r2SCAN gives tetragonal Ir2HfIn (space group I4/mmm, No. 139) a Hf quadrupolar asymmetry parameter ηQ of 0.00, a principal component of the electric field gradient at the indium site of 1.19 ×10²¹ V/m² and an In quadrupolar asymmetry parameter ηQ of 0.00. r2SCAN predicts that orthorhombic ZrCuIn (space group Cmcm, No. 63) (remark: metallic, and in good metals electrons carry most of the heat) has a K/G of 2.26, a compressional wave velocity of 4.75 km s⁻¹, a speed of sound (transverse waves) of 2.50 km s⁻¹, a vm of 2.80 km s⁻¹, a θ_Debye of 317 K and a minimum phonon thermal conductivity of 0.78 W/mK. PET-OMat-S (machine-learned potential) predicts that rhombohedral Be2HgZn2Se5 (space group R3m, No. 160) (-0.75% strain applied along the [11-20] axis) has a mean atomic volume of 22 Å³ per atom. HSE06 gives a configurationally random alloy of HfxZr1−xSe2 (x = 0.259) (space group P-3m1, No. 164) a computed band-gap energy of 1.0 eV. r2SCAN predicts that cubic RhSbS (space group P213, No. 198) (T/K = 600) has a lattice thermal conductivity κL of 9.3 W/mK, a κL (isotopically pure) of 9.4 W/mK, a phonon thermal conductivity for a grain size of 100 nm of 5.4 W/mK, a lattice contribution to the thermal diffusivity of 4.3 mm²/s, a volumetric heat capacity at constant volume of 2.17 MJ/(m³ K) and a heat-capacity-weighted mean anharmonic linewidth relative to frequency (%) of 0.77. r2SCAN predicts that UIr2Si2 (space group I4/mmm) has a reflectivity (450 nm) of 50 %, a reflectivity (550 nm) of 51 %, a reflectivity (633 nm) of 51 % and a reflectivity (650 nm) of 51 %. r2SCAN predicts that MgHf2ZrN (space group P4/mmm) has a mean Bader atomic volume of magnesium of 6.3 Å³, a mean Bader atomic volume of hafnium of 24.3 Å³, a mean Bader atomic volume of zirconium of 21.5 Å³ and a mean Bader atomic volume of nitrogen of 13.4 Å³. r²SCAN with HSE06 band edges gives Hg vacancy in HgPbP14 (space group Pnma) (remark: further charges may be stable) a (0/-2) transition level above the valence band of 0.93 eV and a (0/-2) transition level below the conduction band of 1.11 eV. r2SCAN predicts that orthorhombic SrCu2ZnGa (space group Imm2, No. 44) has a Sr 4d partial density of states at the Fermi level per eV per Sr atom of 0.46, a Cu 3d partial density of states at the Fermi level per eV per Cu atom of 0.099, a Zn 3d partial density of states at the Fermi level per eV per Zn atom of 0.010, a Ga 4s partial density of states at the Fermi level per eV per Ga atom of 0.044 and a Ga 4p partial density of states at the Fermi level per eV per Ga atom of 0.77. r2SCAN gives CuPt2RhO6 (space group Cmmm) an avg. spin mag. moment per Cu (own + induced) of 0.85 μ_B and an avg. spin mag. moment per Rh (own + induced) of 0.77 μ_B. r2SCAN gives hexagonal Mg6Se5S (space group P-62m, No. 189) a mean atomic volume of 20 Å³ per atom. r²SCAN with HSE06's shift predicts that melt-quenched amorphous AgSbTeSe (atomic ratio Ag:Sb:Te:Se = 23:23:27:27) (remark: a learned potential made the glass; this method failed a lab check: Tauc gap, between like materials) has a computed Tauc gap energy ET of 0.789 eV. r2SCAN gives triclinic Tl2MnInO6 (space group P1, No. 1) a ΔHf of -1.3 eV per atom. rVV10 predicts that a S atom occupying a Se lattice site (6-fold site) in monoclinic Bi8Se3 (space group C2/m, No. 12) (1 of 9 replaced) has a cell parameter a of 7.722 Å, a b lattice parameter of 4.447 Å, a lattice constant c of 21.61 Å, a mean dopant–neighbour distance over the 6 closest atoms of 3.087 Å and a ΔV_atom/V_atom of -0.574 %. r2SCAN predicts that tetragonal La2TiRh4As3 (space group P-4m2, No. 115) has a number of 5d electrons per lanthanum atom in filled states of 2.2, an EF-referenced center of mass of the occupied La 5d partial DOS of -2.71 eV, a number of 4f electrons per lanthanum atom in filled states of 0.2, an EF-referenced center of mass of the occupied La 4f partial DOS of -1.99 eV, a number of 3d electrons per titanium atom in filled states of 2.8 and an EF-referenced center of mass of the occupied Ti 3d partial DOS of -2.10 eV. r2SCAN predicts that an orthorhombic Sc6MgNi2(011) slab (space group Immm, No. 71) (spin polarisation off) has an E_vac − EF of 3.3 eV. r2SCAN gives La2OSe2 (space group Ibam) a ΔHf of -2.9 eV per atom. PET-OMat-S (machine-learned potential) gives rhombohedral Mg2Hg5Se2Te5 (space group R3m, No. 160) an elastic stiffness coefficient c44 of 12.69 GPa, a Voigt-Reuss-Hill Poisson ratio ν_VRH of 0.321, a longitudinal wave velocity of the polycrystalline aggregate of 2.899 km s⁻¹, a polycrystalline transverse sound velocity of 1.490 km s⁻¹ and a Debye temperature from elastic wave velocities of 153.1 K. r²SCAN+rVV10 gives R-3m B13C2(0001) on P4/mmm TiAl(101) a separation work of 4.47 J m⁻², a minimum atom–atom distance between film and substrate of 2.13 Å and a work function of the film minus that of the substrate of 0.88 eV. BEEF-vdW predicts that Bi substituting for Se in InGa3Te3Se (space group P3m1) (1 in 4) (remark: doubtful: it includes the strain energy of another functional's geometry) has a substitutional energy of 1.8 eV. SOGGA11 predicts that a neutral In-on-Ga antisite (site 4 of 5) in InGa5Al2P8 (space group Pm) (32-atom cell, from the pure elements) (remark: doubtful: it includes the strain energy of another functional's geometry) has a defect formation enthalpy ΔHf of 0.6 eV. r²SCAN+rVV10 gives monoclinic LaTbNBr3 (space group C2/m, No. 12) a m*e (∥ layers) of 1.7 m0, a conduction-band density-of-states effective mass of 1.6 m0, an effective DOS Nc (T = 300 K) of 5.1e+19 cm^-3, an energy separation to the next conduction band of 1.24 eV, a hole effective mass of 2.4 m0 and an in-plane mh* of 1.6 m0. r2SCAN gives orthorhombic Ba3IrO5 (space group Immm, No. 71) a mean atomic volume of 17 Å³ per atom. r2SCAN predicts that cubic YCu4Sn (space group F-43m, No. 216) has an unscreened Drude plasma energy of 4.60 eV, a lowest bulk plasmon energy of 14.01 eV, a Q_LSP (−ε′/ε″) at 633 nm of 0.38, an opaque-surface solar absorptance α_sol of 36 %, a visible transmittance T_vis at a film thickness of 10 nm of 15 % and an average imaginary part of the interband relative permittivity (800–2500 nm) of 20.